Calculated properties

| Compound | Symmetry | Functional | Remark | Result |
|---|---|---|---|---|
| ZrGeO₄ | No. 119 | rigid-ion Morse (force field) | doubtful: it relaxed to a cell whose proportions differ from the given one's by over 8% | cell volume (12 atoms) 147.9 Å³; volume per atom 12.32 Å³ |
| NiPtBi3 | P21/m | PET-OMAD-S (machine-learned potential) | - | cell volume (10 atoms) 229.4 Å³; volume per atom 22.94 Å³ |